Computed values

amorphous As27Ge5Se68 / r2SCAN+rVV10 (remark: a learned potential made the glass) / vibrational entropy at 300 K: 5.08 k_B per atom / energy of zero-point motion: 26.3 meV/atom
Mg5Rh4Cu (P4/mmm) / r2SCAN / distance to the convex hull: 24 meV/atom / cohesive energy per atom: 3.83 eV/atom / total density of states (TDOS) at EF: 0.39 per eV per atom / bare linear specific-heat coefficient γb: 9.1 mJ/(mol K²) / density: 6.69 g cm⁻³
ordered RhSn₁.₅Si₀.₅ (Fmm2, no. 42) / PBEsol+DMFT / electronic heat capacity coefficient: 2.922 mJ/(mol K²)
C15b HfNi₅ / PBEsol+DMFT / electronic heat capacity coefficient: 32.988 mJ/(mol K²)
Ti₂VB₆ (P6/mmm, no. 191) / PBEsol+DMFT / electronic heat capacity coefficient: 7.020 mJ/(mol K²)
La₂Mg₃N₄ (P6₃/mmc, no. 194) / PET-MAD, harmonic, at constant volume, on a structure that the potential relaxed and DFT didn't / constant-volume heat capacity CV at 298 K (MLIP, harmonic approximation): 186.3 J/(mol K)
CoBe3 (I4/mmm) / r2SCAN+DMFT at 600 K with a fixed double counting / relative DMFT spectral weight of the magnetic ions at the poorer gap edge (taken as 0 for no gap or a gap set by a wide band): 0.00 % / electronic heat capacity coefficient by DMFT: 4.76 mJ/(mol K²)
Sc₆AsP₂Te₃ (C2/m, no. 12) / r2SCAN / distance to the convex hull: 37 meV/atom / cohesive energy per atom: 4.94 eV/atom / total density of states (TDOS) at EF: 0.46 per eV per atom / bare linear specific-heat coefficient γb: 13.1 mJ/(mol K²) / density: 4.91 g cm⁻³ / heat of formation with spin-orbit effects included: -1.551 eV/atom
LiMgCuGa (F-43m) / r2SCAN, harmonic, at constant volume / harmonic phonon specific heat Cph at 298 K using the r2SCAN functional: 89.6 J/(mol K)
ordered Ta₀.₅Nb₁.₅Ni (Fmm2, no. 42) / r2SCAN / distance to the convex hull: 1 meV/atom / cohesive energy per atom: 6.28 eV/atom / total density of states (TDOS) at EF: 1.10 per eV per atom / bare linear specific-heat coefficient γb: 7.80 mJ/(mol K²) / density: 10.27 g cm⁻³ / heat of formation with spin-orbit effects included: -0.192 eV/atom
LaFe₄Al₈ (I4/mmm, no. 139), biaxially strained by -2.25% in the (001) plane / PBEsol+DMFT / electronic heat capacity coefficient: 126.50 mJ/(mol K²)
PtIn₂ with 6/14 of the In sublattice occupied by Ga / r2SCAN / ΔV/V on formation from the elements: -3.09 % / formation energy relative to the pure elements: -0.5901 eV/atom / energy relative to competing phases: 0.0273 eV/atom
La₃AgAl₃ (C2/m, no. 12) / r2SCAN / distance to the convex hull: 55 meV/atom / cohesive energy per atom: 4.03 eV/atom / total density of states (TDOS) at EF: 0.63 per eV per atom / bare linear specific-heat coefficient γb: 10.29 mJ/(mol K²) / density: 5.52 g cm⁻³
V₁₂Zn₃Al (Pmmm, no. 47) / r2SCAN / distance to the convex hull: 42 meV/atom / cohesive energy per atom: 4.07 eV/atom / total density of states (TDOS) at EF: 0.95 per eV per atom / bare linear specific-heat coefficient γb: 36.0 mJ/(mol K²) / density: 6.27 g cm⁻³
LiGaCl₃ (Pnma, no. 62) / r2SCAN / S_vib at 50 K: 22.0 J/(mol K) / S_vib at 100 K: 63.0 J/(mol K) / S_vib at 200 K: 128.5 J/(mol K) / S_vib at 298 K: 173.5 J/(mol K) / S_vib at 600 K: 257.5 J/(mol K) / S_vib at 1000 K: 320.5 J/(mol K)
Hf₃CAs (Cmcm, no. 63) / r2SCAN / distance to the convex hull: 0.0 meV/atom / cohesive energy per atom: 6.94 eV/atom / total density of states (TDOS) at EF: 0.36 per eV per atom / bare linear specific-heat coefficient γb: 4.20 mJ/(mol K²) / density: 12.52 g cm⁻³ / heat of formation with spin-orbit effects included: -1.031 eV/atom